Crystal; Space group; Case; Functional; Remark; Seebeck coefficient at 600 K and a carrier concentration of 1e+18 cm⁻³ [uV/K]; Seebeck coefficient at 600 K and a carrier concentration of 1e+19 cm⁻³ [uV/K]; Seebeck coefficient at 600 K and a carrier concentration of 1e+20 cm⁻³ [uV/K]
Ag2ZnIn2S5; Cm, No. 8; electrons in the conduction band; r2SCAN + SOC; The undoped crystal's own electrons and holes change the coefficient by 10 μV/K or more up to 10¹⁸ per cm³ at 900 K, and the second set's often at heavier doping and lower temperature too. Those values hang on the gap, and on giving electrons and holes the same relaxation time. r2SCAN usually makes a gap too narrow. HSE06 gives these bands a gap of 1.25 eV; -344; -165; -55